Computed values

Compound & Space group & System & Functional & Remark & Result \\
\hline
orthorhombic chrome carbide & - & - & DFT-r2SCAN & - & N_3d(EF) of Cr in states/(eV·Cr atom) 0.69; N_2p(EF) of C in states/(eV·C atom) 0.099 \\
La4PTe3 & Cmmm & - & r²SCAN+rVV10 & - & average interband ε₂ between 800 and 2500 nm 15 \\
BaLa2MnS5 & I4/mcm & antiferromagnetic order between adjacent (101) planes & PBE0 & - & magnetic moment 0.0 Bohr magnetons per atom \\
SrPbHg2F8 & I-4m2 & - & DFT-HSE06 & - & calculated E_gap 3.7 eV \\
Pd6Ag2B(111) surface & Fm-3m & 18.5 Å slab & DFT-r2SCAN & - & average nearest-neighbour interatomic distance 2.239 Å; film thickness measured between the outermost atomic centers 16.38 Å; shortest interatomic distance d_min 2.054 Å \\
Zn4SeS2Te & Pmm2 & - & DFT-HSE06 & doubtful: it includes the strain energy of another functional's geometry & mixing energy relative to Zn4Se3Te and Zn4S3Te in the Pmm2 structure 6.978 meV per atom \\
MnGe(P2O7)2 & P1 & - & r²SCAN+U & - & theoretical density 3.33 g/cm³; energy above the convex hull of competing phases 10 meV per atom \\
HgCd2S3 & Cc & - & a fit to the RPA's screening (on r²SCAN's bands) & - & screening parameter μ 1.22 Å⁻¹ \\
LiEuH3 & Pm-3m & Na dopant on a Li site (Na_Li), 1/7 substitution & DFT-PBEsol & - & lattice parameter a 3.698 Å; average nearest-neighbor distance at the 6-coordinate dopant site 1.983 Å; ΔV/V (per-atom volumes) 3.720 % \\
Hf4AuZn & P4/mmm & - & DFT-r2SCAN & - & wavelength at the reflectance minimum 520 nm; dip reflectance 48 % \\
C10H20I2N2O2Si2 & P21/c & - & DFT-HSE06 & - & calculated E_gap 4.4 eV \\
CdAlSbS & R3m & - & r²SCAN+rVV10 & - & bulk modulus 57 GPa \\